With r2SCAN meta-GGA, we obtain for Ti₃Ni₂Si₄ (titanium nickel silicide) (#12) a PDOS(EF) of titanium 3d orbitals per eV per atom of Ti of 0.90, a PDOS(EF) of nickel 3d orbitals per eV per atom of Ni of 0.29 and a PDOS(EF) of silicon 3p orbitals per eV per atom of Si of 0.091.

With r2SCAN meta-GGA, we obtain for Ag₂CuGaS₄ (silver copper gallium sulfide) (#82) a PDOS(EF) of silver 4d orbitals per eV per atom of Ag of 0.51, a PDOS(EF) of copper 3d orbitals per eV per atom of Cu of 1.07, a PDOS(EF) of gallium 4s orbitals per eV per atom of Ga of 0.011, a PDOS(EF) of gallium 4p orbitals per eV per atom of Ga of 0.050 and a PDOS(EF) of sulfur 3p orbitals per eV per atom of S of 1.03.

Calculations on BaPd₃Zn₉ intermetallic (#12) with r2SCAN meta-GGA yield a PDOS(EF) of barium 5d orbitals per eV per atom of Ba of 1.03, a PDOS(EF) of palladium 4d orbitals per eV per atom of Pd of 0.20 and a PDOS(EF) of zinc 3d orbitals per eV per atom of Zn of 0.008.

With r2SCAN meta-GGA, we obtain for NaCu₃V₄O₁₂ (sodium copper vanadium oxide) (#204) a PDOS(EF) of copper 3d orbitals per eV per atom of Cu of 0.27, a PDOS(EF) of vanadium 3d orbitals per eV per atom of V of 0.76 and a PDOS(EF) of oxygen 2p orbitals per eV per atom of O of 0.068.

With r2SCAN meta-GGA, we obtain for Fe₂Ni₈Si (iron nickel silicide) (#12) a PDOS(EF) of iron 3d orbitals per eV per atom of Fe of 0.63, a PDOS(EF) of nickel 3d orbitals per eV per atom of Ni of 0.64 and a PDOS(EF) of silicon 3p orbitals per eV per atom of Si of 0.26.

With r2SCAN meta-GGA, we obtain for BaIr₂ intermetallic (#191) a PDOS(EF) of barium 5d orbitals per eV per atom of Ba of 0.18 and a PDOS(EF) of iridium 5d orbitals per eV per atom of Ir of 1.33.

Calculations on HfCu intermetallic (#99) with r2SCAN meta-GGA yield a PDOS(EF) of hafnium 5d orbitals per eV per atom of Hf of 0.76 and a PDOS(EF) of copper 3d orbitals per eV per atom of Cu of 0.085.

With r2SCAN meta-GGA, we obtain for YSc₄Mg₁₅ intermetallic (#123) a PDOS(EF) of yttrium 4d orbitals per eV per atom of Y of 2.17 and a PDOS(EF) of scandium 3d orbitals per eV per atom of Sc of 2.27.

With r2SCAN meta-GGA, we obtain for NbV₂Pt intermetallic (#131) a PDOS(EF) of niobium 4d orbitals per eV per atom of Nb of 0.57, a PDOS(EF) of vanadium 3d orbitals per eV per atom of V of 1.12 and a PDOS(EF) of platinum 5d orbitals per eV per atom of Pt of 0.35.

Calculations on La₃Ni₂Cu₃ intermetallic (#63) with r2SCAN meta-GGA yield a PDOS(EF) of lanthanum 5d orbitals per eV per atom of La of 0.96, a PDOS(EF) of lanthanum 4f orbitals per eV per atom of La of 0.084, a PDOS(EF) of nickel 3d orbitals per eV per atom of Ni of 0.36 and a PDOS(EF) of copper 3d orbitals per eV per atom of Cu of 0.084.

Calculations on LaPd₂SnBi intermetallic (#129) with r2SCAN meta-GGA yield a PDOS(EF) of bismuth 6p orbitals per eV per atom of Bi of 0.38.

Calculations on V₃Fe₄ intermetallic (#148) with r2SCAN meta-GGA yield a PDOS(EF) of vanadium 3d orbitals per eV per atom of V of 0.71 and a PDOS(EF) of iron 3d orbitals per eV per atom of Fe of 0.43.

Calculations on ZrZnInGa intermetallic (#47) with r2SCAN meta-GGA yield a PDOS(EF) of zirconium 4d orbitals per eV per atom of Zr of 0.57, a PDOS(EF) of zinc 3d orbitals per eV per atom of Zn of 0.008, a PDOS(EF) of indium 5s orbitals per eV per atom of In of 0.029, a PDOS(EF) of indium 5p orbitals per eV per atom of In of 0.15, a PDOS(EF) of gallium 4s orbitals per eV per atom of Ga of 0.047 and a PDOS(EF) of gallium 4p orbitals per eV per atom of Ga of 0.13.

With r2SCAN meta-GGA, we obtain for Ca₂LaSi₆ (calcium lanthanum silicide) (#191) a PDOS(EF) of calcium 3d orbitals per eV per atom of Ca of 0.30, a PDOS(EF) of lanthanum 5d orbitals per eV per atom of La of 0.48, a PDOS(EF) of lanthanum 4f orbitals per eV per atom of La of 0.20 and a PDOS(EF) of silicon 3p orbitals per eV per atom of Si of 0.33.

With r2SCAN+U, we obtain for BaFe2IrO6(O2) (C2/m) a PDOS(EF) of barium 5d orbitals per eV per atom of Ba of 0.009, a PDOS(EF) of iron 3d orbitals per eV per atom of Fe of 0.010, a PDOS(EF) of iridium 5d orbitals per eV per atom of Ir of 0.30 and a PDOS(EF) of oxygen 2p orbitals per eV per atom of O of 0.062.

With r2SCAN meta-GGA, we obtain for Fe3PtSb8 (P2/m) a PDOS(EF) of iron 3d orbitals per eV per atom of Fe of 0.42, a PDOS(EF) of platinum 5d orbitals per eV per atom of Pt of 0.069, a PDOS(EF) of antimony 5s orbitals per eV per atom of Sb of 0.009 and a PDOS(EF) of antimony 5p orbitals per eV per atom of Sb of 0.14.